Computed values

With r2SCAN meta-GGA, we obtain for AlH3 (R-3c) an optical permittivity ε_opt of 4.09, an ε_ion of 6.05, a refractive index n of 2.02, a n_max − n_min of 0.036, an optical reflectivity at photon energies below E_g of 0.114 and an electronic polarizability of 4.04 Å³ per formula unit.

With HSE06 hybrid DFT, we obtain for Sr6AlMo3O14 (C2) an optical permittivity ε_opt of 6.31, a refractive index n of 2.51, a n_max − n_min of 0.489, an optical reflectivity at photon energies below E_g of 0.185 and an electronic polarizability of 48.4 Å³ per formula unit.

With HSE06 hybrid DFT, we obtain for GaAl2Te3 (C2/m) an optical permittivity ε_opt of 7.32, a refractive index n of 2.71, a n_max − n_min of 0.350, an optical reflectivity at photon energies below E_g of 0.212 and an electronic polarizability of 30.3 Å³ per formula unit.

With HSE06 hybrid DFT, we obtain for CaYCuSeS2 (Cmcm) an optical permittivity ε_opt of 5.88, a refractive index n of 2.43, a n_max − n_min of 0.150, an optical reflectivity at photon energies below E_g of 0.173 and an electronic polarizability of 19.5 Å³ per formula unit.

Calculations on MgCr2Sb2(PO4)4 (P-1) with r2SCAN+U and HSE06 yield an optical permittivity ε_opt of 3.00, an ε_ion of 9.11, a refractive index n of 1.73, a n_max − n_min of 0.098, an optical reflectivity at photon energies below E_g of 0.072 and an electronic polarizability of 32.6 Å³ per formula unit.

With r2SCAN+U and HSE06, we obtain for ZnCrSF5 (P1) an optical permittivity ε_opt of 2.40, an ε_ion of 2.75, a refractive index n of 1.55, a n_max − n_min of 0.135, an optical reflectivity at photon energies below E_g of 0.046 and an electronic polarizability of 9.80 Å³ per formula unit.

With r2SCAN meta-GGA, we obtain for ZnAu2O4 (I4_1/amd) an optical permittivity ε_opt of 5.57, an ε_ion of 2.67, a refractive index n of 2.36, a n_max − n_min of 0.582, an optical reflectivity at photon energies below E_g of 0.164 and an electronic polarizability of 14.3 Å³ per formula unit.

Calculations on MnSc2TeO8 (Cmmm) with r2SCAN+U and HSE06 yield an optical permittivity ε_opt of 4.81, an ε_ion of 12.1, a refractive index n of 2.19, a n_max − n_min of 0.397, an optical reflectivity at photon energies below E_g of 0.140 and an electronic polarizability of 18.0 Å³ per formula unit.

With r2SCANh, we obtain for Ga3AlGeTe4 (P1) an optical permittivity ε_opt of 9.25, a frequency of the softest optical mode at the Brillouin-zone center of 70 cm-1 and a highest zone-centre vibrational frequency including the LO shift of 360 cm-1.

With HSE06 hybrid DFT, we obtain for AuAlS2 (R-3m) an optical permittivity ε_opt of 6.63, a refractive index n of 2.58, a n_max − n_min of 0.324, an optical reflectivity at photon energies below E_g of 0.194 and an electronic polarizability of 12.1 Å³ per formula unit.

Calculations on LiSr3Be3(BO3)3F4 (R3m) with HSE06 hybrid DFT yield an optical permittivity ε_opt of 2.44, a refractive index n of 1.56, a n_max − n_min of 0.056, an optical reflectivity at photon energies below E_g of 0.048 and an electronic polarizability of 20.3 Å³ per formula unit.

Calculations on TiMoTe3F (P3m1) with HSE06 hybrid DFT yield an optical permittivity ε_opt of 16.7, a refractive index n of 4.09, a n_max − n_min of 2.248, an optical reflectivity at photon energies below E_g of 0.369 and an electronic polarizability of 27.0 Å³ per formula unit.

With HSE06 hybrid DFT, we obtain for CuBC4N4 (P-43m) an optical permittivity ε_opt of 2.79, a refractive index n of 1.67, a n_max − n_min of 0.000, an optical reflectivity at photon energies below E_g of 0.063 and an electronic polarizability of 14.0 Å³ per formula unit.

Calculations on YBi(BO3)2 (R-3) with r2SCAN meta-GGA yield an optical permittivity ε_opt of 3.82, an ε_ion of 16.9, a refractive index n of 1.95, a n_max − n_min of 0.112, an optical reflectivity at photon energies below E_g of 0.104 and an electronic polarizability of 14.4 Å³ per formula unit.

In the lab, Li2Si2O5 (phase not stated) shows a refractive index of 1.553 (polycrystal, average index, glass crystallized 10 h at 600-800 C). With r2SCAN meta-GGA, we obtain for Li2Si2O5 (Pbcn) an optical permittivity ε_opt of 2.45, an ε_ion of 2.73, a refractive index n of 1.57, a n_max − n_min of 0.021, an optical reflectivity at photon energies below E_g of 0.049 and an electronic polarizability of 7.71 Å³ per formula unit.

Calculations on Y3IrO7 (Cmcm) with HSE06 hybrid DFT yield an optical permittivity ε_opt of 5.03, a refractive index n of 2.24, a n_max − n_min of 0.041, an optical reflectivity at photon energies below E_g of 0.147 and an electronic polarizability of 19.5 Å³ per formula unit.